With r2SCAN+rVV10, we obtain for InSe on PtTeSe an areal binding energy of 13.4 meV Å⁻², an interlayer separation of 3.41 Å and a potential step due to the interface dipole of -0.0961 eV. With DFT (PBEsol), we obtain for a neutral Hf vacancy in HfNi2Rh (space group P4/mmm) (Hf-rich) an E$_{form}$ of 5.56 eV.